{"formula": "BaSrTaN3", "sg": "C2/c", "xc": "r²SCAN", "remark": "elastically unstable", "elastic constant C11 [GPa]": 187, "elastic constant C12 [GPa]": 62.7, "elastic constant C13 [GPa]": 41.3, "elastic constant C22 [GPa]": 172, "elastic constant C23 [GPa]": 66.9, "elastic constant C33 [GPa]": 220}